DFT results

- β-LiErO₂, electron carriers: r2SCAN with spin–orbit coupling Seebeck coefficient at 900 K (doping 1e+18 per cm³) -539 μV/K, Seebeck coefficient at 900 K (doping 1e+19 per cm³) -342 μV/K, Seebeck coefficient at 900 K (doping 1e+20 per cm³) -160 μV/K
- orthorhombic CaCuZn₂ (Cmcm): r2SCAN unscreened plasma energy of free electrons 5.55 eV, least unscreened plasma energy over polarisations 3.76 eV, lowest plasmon 11.14 eV, plasmonic quality −ε1/ε2 at 633 nm 1.0, sunlight absorbed by an opaque piece 30 %, daylight through a 10 nm film 38 %
- monoclinic Ag₂Al₂Te₃S (C2), Si_Al defect: HSE06 transition level above valence band (+1/-1) 1.60 eV, transition level below conduction band (+1/-1) 0.55 eV
- KCuMoCl6 (C2/c): r2SCAN+U+rVV10 distance to the next valence band of its spin 0.00 eV
- monoclinic Na₂In₂OSe₃ (C2): HSE06 lowest optical phonon at the zone centre (negative if imaginary) 61.38 cm⁻¹
- rhombohedral Cs₂CeFe₂O₆ (R3̄m): HSE06 sizes of the largest moments within atomic spheres (Fe) 3.61 μB, sizes of the largest moments within atomic spheres (O) 0.20 μB
- Rb2AlH5 (P4/mmm): r2SCAN density 2.43 g/cm³, energy above competing phases -6 meV/atom, cohesive energy 2.41 eV/atom
- BaZnGa2Al (I-4m2), +2% uniaxial strain along [001]: PBEsol lowest optical phonon at the zone centre (negative if imaginary) 75.50 cm⁻¹
- trigonal Zn₄MnTe₅ (P3m1): r2SCAN+rVV10 sizes of spin moments (with spin-orbit coupling, Mn) 4.30 μB
- Ni3Zn2Ga (P4/mmm): r2SCAN electrons per atom (filled shells, Ga 4p) 2.6, band centre from the Fermi level (filled shells, Ga 4p) -4.79 eV
- tetragonal TbRhSi₃ (I4mm), valence-band holes: r2SCAN with spin–orbit coupling (remark: The undoped crystal's own electrons and holes change the coefficient by 10 μV/K or more up to 10²¹ per cm³ at 300 K, up to 10²¹ at 600 K and up to 10²¹ at 900 K, and the second set's often at heavier doping and lower temperature too. Those values hang on the overlap, and on giving electrons and holes the same relaxation time. In the DFT code and without spin-orbit coupling, HSE06 gives these bands no gap) highest power factor over relaxation time (300 K) 0.41 ×10¹⁰ W/(m K² s), highest power factor over relaxation time (600 K) 0.96 ×10¹⁰ W/(m K² s), highest power factor over relaxation time (900 K) 1.2 ×10¹⁰ W/(m K² s)
- monoclinic Na₃Tl₃FeO₈ (C2/m): r2SCAN mean Bader charge (Na) 0.88 e, mean Bader charge (Tl) 1.53 e, mean Bader charge (Fe) 1.88 e, mean Bader charge (O) -1.14 e
- tetragonal LiBiPd₂O₄ (P4/nmm), electron carriers: r2SCAN with spin–orbit coupling (remark: The undoped crystal's own electrons and holes change the coefficient by 10 μV/K or more up to 10¹⁸ per cm³ at 600 K and up to 10¹⁹ at 900 K, and the second set's often at heavier doping and lower temperature too. Those values hang on the gap, and on giving electrons and holes the same relaxation time. r2SCAN usually makes a gap too narrow. HSE06 gives these bands a gap of 1.66 eV) Seebeck coefficient at 300 K (doping 1e+18 per cm³) -463 μV/K, Seebeck coefficient at 300 K (doping 1e+19 per cm³) -269 μV/K, Seebeck coefficient at 300 K (doping 1e+20 per cm³) -104 μV/K, Seebeck coefficient at 300 K (doping 1e+21 per cm³) -27 μV/K
- orthorhombic ZrW₂O₈ (Pmn2₁): r2SCAN elastic constant (C44) 43.0 GPa, elastic constant (C55) 12.6 GPa, elastic constant (C66) 31.3 GPa
- monoclinic NbPd₂Au₆ (C2/m): r2SCAN permittivity at 633 nm (ε1) 8.9, permittivity at 633 nm (ε2) 34
- orthorhombic HgZnS₂ (Pmn2₁), Hᵢ defect, at the defect's most favorable μ limit: r2SCAN with HSE06 band edges formation energy with Fermi level in mid gap 0.97 eV
- tetragonal Ba₂PdAu (P4/mmm): r2SCAN unscreened plasma energy of free electrons 4.31 eV, lowest plasmon 1.15 eV, width of clear window above plasmon 0.00 eV, sunlight absorbed by an opaque piece 52 %, daylight through a 10 nm film 31 %, width of hyperbolic range 0.00 eV
- Heusler Co₂FeSi: PBEsol+DMFT at 600 K with a fixed double counting, paramagnetic paramagnet's gap by DMFT 0.0 eV, largest instantaneous local moment along one axis by DMFT 2.72 μB, paramagnet's largest lasting local moment along one axis by DMFT 2.51 μB
- tetragonal MgCuZn (P4̄m2): r2SCAN nearest neighbours (Cu–Cu) 2.48 Å, nearest neighbours (Cu–Zn) 2.49 Å, nearest neighbours (Mg–Cu) 2.82 Å, nearest neighbours (Mg–Zn) 2.90 Å
- tetragonal Ba₂MgPt₂Cu (P4̄m2): PBEsol formation energy -0.50 eV per atom
- Li2TlBiCl6 (R-3): r2SCAN with spin–orbit coupling valence spin splitting 0.00 meV, valence spin splitting coefficient α 0.00 eV Å, conduction spin splitting 0.00 meV, conduction spin splitting coefficient α 0.00 eV Å
- tetragonal UOS (P4/nmm): r2SCAN states at the Fermi level per eV per atom of its element (U 6d) 0.006, states at the Fermi level per eV per atom of its element (U 5f) 0.088, states at the Fermi level per eV per atom of its element (O 2p) 0.002, states at the Fermi level per eV per atom of its element (S 3p) 0.006
- chalcopyrite CdGeAs₂ (I4̄2d): HSE06 with spin–orbit coupling undoped Seebeck coefficient (a, 300 K) -687 μV/K, undoped Seebeck coefficient (a, 600 K) -337 μV/K, undoped Seebeck coefficient (a, 900 K) -220 μV/K, undoped Seebeck coefficient (c, 300 K) -416 μV/K, undoped Seebeck coefficient (c, 600 K) -308 μV/K, undoped Seebeck coefficient (c, 900 K) -220 μV/K
- Ca3Bi2Sb (P63/mcm): r2SCAN+rVV10 field gradient Vzz (Ca) -0.44 ×10²¹ V/m², field gradient's asymmetry (Ca) 0.98, quadrupole coupling size (Ca) 0.434 MHz, highest NQR line (Ca) 0.083 MHz, field gradient Vzz (Bi) 93.3 ×10²¹ V/m², field gradient's asymmetry (Bi) 0.00